Simulation summary

DFT-PBEsol gives tetragonal SiS₂ (I-42d, #122) a unit cell volume (12 atoms) of 259.8 Å³ and a volume per atom of 21.65 Å³.